DFT results

BaMg5Zn2 (space group Immm) by DFT-r2SCAN → ⟨V_Bader⟩(Ba) 30.9 Å3, ⟨V_Bader⟩(Mg) 14.1 Å3, ⟨V_Bader⟩(Zn) 49.3 Å3
antimony(III) selenide (space group P21/c, monoclinic), at 300 K by r2SCAN+rVV10 → wavenumber below which modes carry 50% of the heat in a polycrystal with 100 nm grains 33 1/cm, wavenumber below which modes carry 90% of the heat in a polycrystal with 100 nm grains 83 1/cm